Computed values

[r2SCAN] As₂MgO₆ (P3̄1m, no. 162): vertical energy gap from the conduction band edge to the next band up = 2.01 eV, minimum VB1–VB2 splitting over states near the VBM = 0.07 eV, hole effective mass in the lightest direction = 1.63 m0, hole effective mass in the heaviest direction = 10.77 m0, energy separation between the VBM and the opposite-spin valence band edge = 0.00 eV, vertical energy spacing from the valence band edge to the next band below = 0.40 eV